DFT results

* tetragonal ZnPd12Fe3 [P4/mmm]: r2SCAN meta-GGA distance to the convex hull 17 meV atom⁻¹, crystal binding energy relative to isolated atoms 4.24 eV atom⁻¹, electronic density of states at the Fermi level N(EF) 0.62 per eV per atom, bare electronic specific heat coefficient γ 23.4 mJ/(mol K²), ρ 10.87 g/cc
* cubic In4Rh4Ba3 [I-43m]: r2SCAN meta-GGA distance to the convex hull 0.0 meV atom⁻¹, crystal binding energy relative to isolated atoms 3.94 eV atom⁻¹, electronic density of states at the Fermi level N(EF) 0.80 per eV per atom, bare electronic specific heat coefficient γ 20.8 mJ/(mol K²), ρ 7.50 g/cc
* LaMg2Cu [Cmcm]: r2SCAN meta-GGA distance to the convex hull 0.0 meV atom⁻¹, crystal binding energy relative to isolated atoms 2.98 eV atom⁻¹, electronic density of states at the Fermi level N(EF) 0.53 per eV per atom, bare electronic specific heat coefficient γ 4.96 mJ/(mol K²), ρ 4.45 g/cc
* hexagonal Ca5As3O14 [P6_3/m]: r2SCAN meta-GGA distance to the convex hull 0.0 meV atom⁻¹, crystal binding energy relative to isolated atoms 5.04 eV atom⁻¹, electronic density of states at the Fermi level N(EF) 0.05 per eV per atom, bare electronic specific heat coefficient γ 2.6 mJ/(mol K²), ρ 3.73 g/cc